Simulation summary

DFT-PBEsol gives ordered AlP₀.₅As₀.₅ (P4̄m2) an elastic modulus C13 of 59.98 GPa, an elastic modulus C33 of 117.6 GPa, an elastic modulus C44 of 55.25 GPa, a Poisson's ratio (Voigt–Reuss–Hill average) of 0.272, an empirically estimated Vickers hardness of 6.454 GPa and a v_L (polycrystal) of 6.666 km/s.
DFT-PBEsol gives ordered Sc₀.₅Al₀.₅N (P4/mmm) an elastic modulus C13 of 133.1 GPa, an elastic modulus C33 of 405.1 GPa, an elastic modulus C44 of 202.3 GPa, a Poisson's ratio (Voigt–Reuss–Hill average) of 0.189, a v_L (polycrystal) of 10.54 km/s and a transverse acoustic velocity v_T in polycrystalline form of 6.526 km/s.
DFT-PBEsol gives ordered Cd₀.₅Mg₀.₅S₀.₅Se₀.₅ (R3m) an elastic modulus C13 of 37.91 GPa, an elastic modulus C33 of 85.11 GPa, an elastic modulus C44 of 13.93 GPa, a Poisson's ratio (Voigt–Reuss–Hill average) of 0.364, a v_L (polycrystal) of 4.327 km/s and a transverse acoustic velocity v_T in polycrystalline form of 2.001 km/s.
DFT-PBEsol predicts that anti-CdCl2-type cesium monoxide has an elastic modulus C13 of 2.21 GPa, an elastic modulus C33 of 5.13 GPa, an elastic modulus C44 of 1.04 GPa and a Poisson's ratio (Voigt–Reuss–Hill average) of 0.280.
DFT-PBEsol gives potassium azide (R3̄m) an elastic modulus C13 of 16.28 GPa, an elastic modulus C33 of 50.52 GPa, an elastic modulus C44 of 2.93 GPa, a Poisson's ratio (Voigt–Reuss–Hill average) of 0.381, a v_L (polycrystal) of 3.826 km/s and a transverse acoustic velocity v_T in polycrystalline form of 1.681 km/s.
DFT-PBE gives TiSiC₂ (P4̄m2) an elastic modulus C13 of 134.8 GPa, an elastic modulus C33 of 306.0 GPa, an elastic modulus C44 of 73.43 GPa, a Poisson's ratio (Voigt–Reuss–Hill average) of 0.315, a v_L (polycrystal) of 9.098 km/s and a transverse acoustic velocity v_T in polycrystalline form of 4.730 km/s.
DFT-PBEsol gives gallium indium nitride (Ga₂InN₃) (P3m1) an elastic modulus C13 of 88.98 GPa, an elastic modulus C33 of 346.2 GPa, an elastic modulus C44 of 65.76 GPa, a Poisson's ratio (Voigt–Reuss–Hill average) of 0.293, an empirically estimated Vickers hardness of 11.95 GPa and a v_L (polycrystal) of 6.468 km/s.
DFT-PBEsol gives TiNbC2 (P4/mmm) an elastic modulus C13 of 122.4 GPa, an elastic modulus C33 of 644.8 GPa, an elastic modulus C44 of 185.2 GPa, a Poisson's ratio (Voigt–Reuss–Hill average) of 0.209, a v_L (polycrystal) of 9.434 km/s and a transverse acoustic velocity v_T in polycrystalline form of 5.719 km/s.
DFT-PBEsol predicts that ordered Mg₀.₅Hg₀.₅S (P4̄m2) (-2% equibiaxial strain in (001)) has an elastic modulus C13 of 54.87 GPa, an elastic modulus C33 of 75.10 GPa, an elastic modulus C44 of 23.34 GPa, a total energy per atom referenced to zero strain of 2.870 meV/atom, a mean in-plane normal stress in the tension-positive convention of -0.981 GPa and a Poisson's ratio (Voigt–Reuss–Hill average) of 0.383.
DFT-r2SCAN gives barium aluminum germanide (BaAlGe) (P6̄m2) an elastic modulus C13 of 21.21 GPa, an elastic modulus C33 of 75.76 GPa, an elastic modulus C44 of 36.04 GPa, a free-carrier plasma energy averaged over all directions of 3.419 eV, an ab-plane unscreened plasma frequency of 3.812 eV and a c-axis Drude plasma frequency of 2.449 eV.
DFT-PBEsol gives SrAgTeF (P4/nmm) an elastic modulus C13 of 42.47 GPa, an elastic modulus C33 of 59.97 GPa, an elastic modulus C44 of 27.41 GPa, a Poisson's ratio (Voigt–Reuss–Hill average) of 0.310, a v_L (polycrystal) of 3.607 km/s and a transverse acoustic velocity v_T in polycrystalline form of 1.893 km/s.
PBE+D3(BJ) gives gallium aluminum oxide (GaAlO₃) (R3m) (+1% equibiaxial strain in (0001)) an elastic modulus C13 of 106.6 GPa, an elastic modulus C33 of 61.44 GPa, an elastic modulus C44 of 59.41 GPa, a total energy per atom referenced to zero strain of 1.655 meV/atom, a Poisson's ratio (Voigt–Reuss–Hill average) of 0.332 and a v_L (polycrystal) of 5.466 km/s.
DFT-PBEsol predicts that niobium molybdenum nitride (NbMoN) (P3m1) has an elastic modulus C13 of 234.7 GPa, an elastic modulus C33 of 423.3 GPa, an elastic modulus C44 of 93.03 GPa, a free-carrier plasma energy averaged over all directions of 6.481 eV, an ab-plane unscreened plasma frequency of 6.204 eV and a c-axis Drude plasma frequency of 7.001 eV.